We ran r2SCAN on PbCl2-type ThS2 in Pnma and found that its share of the lattice thermal conductivity that is tunnelling between modes at 300 K by the Boltzmann equation in r2SCAN is 7 %, its ratio of the lattice thermal conductivity in r2SCAN at 300 K in the best direction to that in the worst is 1.2, its lattice thermal conductivity in r2SCAN at 300 K in the worst direction is 2.26 W/(m K), its mean width of the phonons, as a share of their frequency, in r2SCAN at 300 K is 2.2 %, its lattice thermal conductivity in its best direction at 300 K by the Boltzmann equation in r2SCAN is 2.81 W/(m K) and its free path beyond which half of the heat is carried at 300 K by the Boltzmann equation in r2SCAN is 21.7 nm.
When AlCOSc in P6₃mc, No. 186 is calculated with Boltzmann equation in r²SCAN, the share of the lattice thermal conductivity that is tunnelling between modes at 300 K by the Boltzmann equation in r2SCAN is 1 %, the mean lattice thermal conductivity in r2SCAN at 300 K is 26.4 W/(m K), the ratio of the best direction's lattice thermal conductivity to the worst's at 300 K by the Boltzmann equation in r2SCAN is 1.17, the lattice thermal conductivity in its worst direction at 300 K by the Boltzmann equation in r2SCAN is 23.68 W/(m K) and the mean width of the phonons, as a share of their frequency, at 300 K by the Boltzmann equation in r2SCAN is 0.9 %.